* tetragonal In2GeS (I-42d), conduction-band electrons: HSE06 with spin–orbit coupling Seebeck coefficient at 300 K (doping 1e+18 per cm³) -146 μV/K, Seebeck coefficient at 300 K (doping 1e+19 per cm³) -46 μV/K
* tetragonal Ca3W2N6 (I4/mmm), hole-type charge carriers: HSE06 with spin–orbit coupling Seebeck coefficient at 300 K (doping 1e+18 per cm³) -2 μV/K
* monoclinic Cu2ZrTe3 (C2/m), conduction-band electrons: HSE06 with spin–orbit coupling Seebeck coefficient at 300 K (doping 1e+18 per cm³) -318 μV/K, Seebeck coefficient at 300 K (doping 1e+19 per cm³) -307 μV/K, Seebeck coefficient at 300 K (doping 1e+20 per cm³) -126 μV/K, Seebeck coefficient at 300 K (doping 1e+21 per cm³) -12 μV/K
* matlockite-type BaClF (P4/nmm), holes: HSE06 with spin–orbit coupling Seebeck coefficient at 300 K (doping 1e+18 per cm³) 668 μV/K, Seebeck coefficient at 300 K (doping 1e+19 per cm³) 470 μV/K, Seebeck coefficient at 300 K (doping 1e+20 per cm³) 278 μV/K, Seebeck coefficient at 300 K (doping 1e+21 per cm³) 116 μV/K
* zincblende MgSe, hole-type charge carriers: HSE06 with spin–orbit coupling Seebeck coefficient at 300 K (doping 1e+18 per cm³) 595 μV/K, Seebeck coefficient at 300 K (doping 1e+19 per cm³) 398 μV/K, Seebeck coefficient at 300 K (doping 1e+20 per cm³) 210 μV/K, Seebeck coefficient at 300 K (doping 1e+21 per cm³) 77 μV/K
* trigonal BaCa2P2 (P-3m1), hole-type charge carriers: HSE06 with spin–orbit coupling Seebeck coefficient at 300 K (doping 1e+18 per cm³) 656 μV/K, Seebeck coefficient at 300 K (doping 1e+19 per cm³) 460 μV/K, Seebeck coefficient at 300 K (doping 1e+20 per cm³) 283 μV/K, Seebeck coefficient at 300 K (doping 1e+21 per cm³) 154 μV/K
* monoclinic Zn3(AsO4)2·8H2O (C2/m), conduction-band electrons: r²SCAN with spin–orbit coupling Seebeck coefficient at 300 K (doping 1e+18 per cm³) -388 μV/K, Seebeck coefficient at 300 K (doping 1e+19 per cm³) -199 μV/K, Seebeck coefficient at 300 K (doping 1e+20 per cm³) -61 μV/K
* trigonal BiScV2O8 (P-3m1), hole-type charge carriers: HSE06 with spin–orbit coupling Seebeck coefficient at 300 K (doping 1e+18 per cm³) 659 μV/K, Seebeck coefficient at 300 K (doping 1e+19 per cm³) 462 μV/K, Seebeck coefficient at 300 K (doping 1e+20 per cm³) 268 μV/K, Seebeck coefficient at 300 K (doping 1e+21 per cm³) 99 μV/K
* rhombohedral YBi(BO3)2 (R-3), hole-type charge carriers: HSE06 with spin–orbit coupling Seebeck coefficient at 300 K (doping 1e+18 per cm³) 737 μV/K, Seebeck coefficient at 300 K (doping 1e+19 per cm³) 539 μV/K, Seebeck coefficient at 300 K (doping 1e+20 per cm³) 342 μV/K, Seebeck coefficient at 300 K (doping 1e+21 per cm³) 155 μV/K
* orthorhombic GaTaO4 (Cmmm), conduction-band electrons: r²SCAN with spin–orbit coupling Seebeck coefficient at 300 K (doping 1e+18 per cm³) -459 μV/K, Seebeck coefficient at 300 K (doping 1e+19 per cm³) -265 μV/K, Seebeck coefficient at 300 K (doping 1e+20 per cm³) -104 μV/K, Seebeck coefficient at 300 K (doping 1e+21 per cm³) -36 μV/K
* brookite TiO2, hole-type charge carriers: r²SCAN with spin–orbit coupling Seebeck coefficient at 300 K (doping 1e+18 per cm³) 568 μV/K, Seebeck coefficient at 300 K (doping 1e+19 per cm³) 372 μV/K, Seebeck coefficient at 300 K (doping 1e+20 per cm³) 195 μV/K, Seebeck coefficient at 300 K (doping 1e+21 per cm³) 113 μV/K
* Zn2(PO4)(OH) (P-1), holes: r²SCAN with spin–orbit coupling Seebeck coefficient at 300 K (doping 1e+18 per cm³) 727 μV/K, Seebeck coefficient at 300 K (doping 1e+19 per cm³) 528 μV/K, Seebeck coefficient at 300 K (doping 1e+20 per cm³) 331 μV/K, Seebeck coefficient at 300 K (doping 1e+21 per cm³) 143 μV/K
* BaSrHf2O6 (I-42m), holes: HSE06 with spin–orbit coupling Seebeck coefficient at 300 K (doping 1e+18 per cm³) 744 μV/K, Seebeck coefficient at 300 K (doping 1e+19 per cm³) 546 μV/K, Seebeck coefficient at 300 K (doping 1e+20 per cm³) 348 μV/K, Seebeck coefficient at 300 K (doping 1e+21 per cm³) 157 μV/K
* orthorhombic Ca4NF5 (Immm), conduction-band electrons: r²SCAN with spin–orbit coupling Seebeck coefficient at 300 K (doping 1e+18 per cm³) -418 μV/K, Seebeck coefficient at 300 K (doping 1e+19 per cm³) -226 μV/K, Seebeck coefficient at 300 K (doping 1e+20 per cm³) -76 μV/K
* ScGeF7 (P21/m), holes: r²SCAN with spin–orbit coupling (remark: The holes are so heavy that they may hop rather than move in bands, which the calculation assumes) Seebeck coefficient at 300 K (doping 1e+18 per cm³) 703 μV/K, Seebeck coefficient at 300 K (doping 1e+19 per cm³) 504 μV/K, Seebeck coefficient at 300 K (doping 1e+20 per cm³) 308 μV/K, Seebeck coefficient at 300 K (doping 1e+21 per cm³) 128 μV/K
* Sr2B2O5 (P21/c), electrons: HSE06 with spin–orbit coupling Seebeck coefficient at 300 K (doping 1e+18 per cm³) -404 μV/K, Seebeck coefficient at 300 K (doping 1e+19 per cm³) -213 μV/K, Seebeck coefficient at 300 K (doping 1e+20 per cm³) -68 μV/K
* rhombohedral LaBiO3 (R-3), hole-type charge carriers: r²SCAN with spin–orbit coupling Seebeck coefficient at 300 K (doping 1e+18 per cm³) 659 μV/K, Seebeck coefficient at 300 K (doping 1e+19 per cm³) 461 μV/K, Seebeck coefficient at 300 K (doping 1e+20 per cm³) 267 μV/K, Seebeck coefficient at 300 K (doping 1e+21 per cm³) 99 μV/K
* triclinic RuSi4P4 (P1), conduction-band electrons: r²SCAN with spin–orbit coupling Seebeck coefficient at 300 K (doping 1e+18 per cm³) -488 μV/K, Seebeck coefficient at 300 K (doping 1e+19 per cm³) -295 μV/K, Seebeck coefficient at 300 K (doping 1e+20 per cm³) -134 μV/K, Seebeck coefficient at 300 K (doping 1e+21 per cm³) -57 μV/K
* monoclinic KLaPdO3 (C2/m), hole-type charge carriers: r²SCAN with spin–orbit coupling (remark: The undoped crystal's own electrons and holes change the coefficient by 10 μV/K or more up to 10¹⁹ per cm³ at 600 K and up to 10²⁰ at 900 K, and the second set's often at heavier doping and lower temperature too. Those values, of which some even have their sign reversed, hang on the gap, and on giving electrons and holes the same relaxation time. r2SCAN usually makes a gap too narrow. HSE06 gives these bands a gap of 2.19 eV) Seebeck coefficient at 300 K (doping 1e+18 per cm³) 710 μV/K, Seebeck coefficient at 300 K (doping 1e+19 per cm³) 512 μV/K, Seebeck coefficient at 300 K (doping 1e+20 per cm³) 314 μV/K, Seebeck coefficient at 300 K (doping 1e+21 per cm³) 121 μV/K
* monoclinic As2Se2S (C2/m), conduction-band electrons: r²SCAN with spin–orbit coupling (remark: The undoped crystal's own electrons and holes change the coefficient by 10 μV/K or more up to 10¹⁸ per cm³ at 900 K, and the second set's often at heavier doping and lower temperature too. Those values hang on the gap, and on giving electrons and holes the same relaxation time. r2SCAN usually makes a gap too narrow. HSE06 gives these bands a gap of 1.08 eV) Seebeck coefficient at 300 K (doping 1e+18 per cm³) -426 μV/K, Seebeck coefficient at 300 K (doping 1e+19 per cm³) -235 μV/K, Seebeck coefficient at 300 K (doping 1e+20 per cm³) -81 μV/K, Seebeck coefficient at 300 K (doping 1e+21 per cm³) -26 μV/K
* orthorhombic Pd3S (Cmcm), conduction-band electrons: r²SCAN with spin–orbit coupling (remark: The undoped crystal's own electrons and holes change the coefficient by 10 μV/K or more up to 10²¹ per cm³ at 300 K, up to 10²¹ at 600 K and up to 10²¹ at 900 K, and the second set's often at heavier doping and lower temperature too. Those values, of which some even have their sign reversed, hang on the overlap, and on giving electrons and holes the same relaxation time. r2SCAN can close a real gap. HSE06 gives these bands no gap) Seebeck coefficient at 300 K (doping 1e+18 per cm³) 1 μV/K, Seebeck coefficient at 300 K (doping 1e+19 per cm³) 0 μV/K, Seebeck coefficient at 300 K (doping 1e+20 per cm³) -1 μV/K, Seebeck coefficient at 300 K (doping 1e+21 per cm³) -16 μV/K
* BaY6Si3B6O24F2 (P3m1), electrons: HSE06 with spin–orbit coupling Seebeck coefficient at 300 K (doping 1e+18 per cm³) -471 μV/K, Seebeck coefficient at 300 K (doping 1e+19 per cm³) -277 μV/K, Seebeck coefficient at 300 K (doping 1e+20 per cm³) -110 μV/K
* trigonal GaGeAsSe (P3m1), conduction-band electrons: HSE06 with spin–orbit coupling Seebeck coefficient at 300 K (doping 1e+18 per cm³) -471 μV/K, Seebeck coefficient at 300 K (doping 1e+19 per cm³) -278 μV/K, Seebeck coefficient at 300 K (doping 1e+20 per cm³) -124 μV/K, Seebeck coefficient at 300 K (doping 1e+21 per cm³) -45 μV/K
* CdSc2S4 (Fd-3m), holes: HSE06 with spin–orbit coupling Seebeck coefficient at 300 K (doping 1e+18 per cm³) 553 μV/K, Seebeck coefficient at 300 K (doping 1e+19 per cm³) 357 μV/K, Seebeck coefficient at 300 K (doping 1e+20 per cm³) 179 μV/K, Seebeck coefficient at 300 K (doping 1e+21 per cm³) 63 μV/K